DFT results

compound; symmetry; functional; remark; result
CdTh5S4; #166; DFT-r2SCAN; -; "volume of the unit cell (hexagonal axes) 756.0 Å³; number of formula units Z 3; volume per atom 25.20 Å³"
CaGd2Cu2Al7; #166; DFT-r2SCAN; -; "unit cell volume (hexagonal axes, Z = 3) 673.6 Å³; volume per atom 18.71 Å³"
Ti3SbO2; #164; LDA+U; -; "unit cell volume 74.69 Å³; number of atoms in the cell 6; volume per atom 12.45 Å³"
TiTaSnSe6; #156; HSE06+D3(BJ); -; "unit cell volume 195.6 Å³; number of atoms in the cell 9"
Bi3Se4; #166; r2SCAN+rVV10; -; volume of the unit cell (hexagonal axes, 21 atoms) 610.9 Å³
SnGe4Te5; #8; DFT-PBEsol; -; "volume of the conventional unit cell 539.3 Å³; number of formula units Z 2"
KScTe2; #63; DFT-PBEsol; -; "conventional cell volume 502.6 Å³; number of atoms in the cell 16"
BaIrSiO6; #149; SevenNet-l3i5 (machine-learned potential); -; "volume of the conventional unit cell 127.6 Å³; number of atoms in the cell 9"
MoBrCl3; #12; r2SCAN+rVV10; -; cell volume (20 atoms) 483.1 Å³
BaSrAg2Te2F2; P4mm; DFT-r2SCAN; -; unit-cell volume (8 atoms) 191.3 Å³
Ta2NbNi; P4/mmm; DFT-r2SCAN; -; volume of the conventional unit cell (Z = 1) 64.52 Å³
Ti2SiN; R-3m; DFT-HSE06; -; "cell volume (hexagonal axes, 12 atoms) 148.1 Å³; volume per atom 12.34 Å³"
Zr7TiO4; #156; SevenNet-l3i5 (machine-learned potential); doubtful: it relaxed to a cell whose proportions differ from the given one's by over 8%; "volume of the conventional unit cell 185.2 Å³; number of formula units Z 1"
Na3Sb; #63; DFT-PBE; -; "conventional cell volume 485.0 Å³; number of atoms in the cell 16"
CsBiF6; #148; PBEsol+D3; -; unit cell volume (hexagonal axes, 24 atoms) 422.1 Å³
Y2AlS; #63; DFT-r2SCAN; -; conventional cell volume (16 atoms) 369.6 Å³
NiC2N2SeS; #8; rev-vdW-DF2; -; "volume of the conventional unit cell (Z = 2) 229.3 Å³; volume per atom 16.38 Å³"
MgHgO2; #156; DFT-PBEsol; -; "cell volume 57.11 Å³; number of atoms in the cell 4; volume per atom 14.28 Å³"
α-quartz-type FePO4; #152; DFT-r2SCAN; -; "unit-cell volume (18 atoms) 249.3 Å³; volume per atom 13.85 Å³"
GaAlB2N4; #156; SevenNet-0 (machine-learned potential); -; conventional cell volume (8 atoms) 67.80 Å³
NaCoTi2O6; P4mm; PBE+U; -; "unit cell volume (Z = 1) 135.6 Å³; volume per atom 13.56 Å³"
CaGe2; #164; DFT-PBE; -; "unit cell volume 71.18 Å³; number of formula units Z 1"
α-MnTe; #194; r2SCAN+rVV10; -; "cell volume V (4 atoms) 96.12 Å³; volume per atom 24.03 Å³"
AgMn(IO3)3; P-1; r2SCAN+rVV10; -; conventional cell volume (56 atoms) 834.4 Å³
RbCuZrS3; #63; r2SCAN+rVV10; -; "unit cell volume 533.3 Å³; number of formula units Z 4"
TiSnS2Te2; #164; rev-vdW-DF2; doubtful: it relaxed to a cell whose proportions differ from the given one's by over 8%; "volume of the conventional unit cell 146.3 Å³; number of formula units Z 1"
ScCo2Sn; #139; DFT-r2SCAN; -; "unit cell volume (16 atoms) 237.6 Å³; volume per atom 14.85 Å³"
Sr3Zn3Si2; #63; DFT-r2SCAN; -; "cell volume 822.7 Å³; number of formula units Z 4"
AlIn2GaP3As; #1; DFT-r2SCAN; -; "cell volume V (16 atoms) 377.3 Å³; volume per atom 23.58 Å³"
AgIO3; Pca21; r2SCAN+rVV10; -; cell volume (40 atoms) 601.6 Å³
1T-ZrSe2; P-3m1; optB86b-vdW; -; "volume of the conventional unit cell 75.42 Å³; number of formula units Z 1"
SrYAl2Ga2; #44; DFT-HSE06; -; "unit cell volume 256.0 Å³; number of formula units Z 2"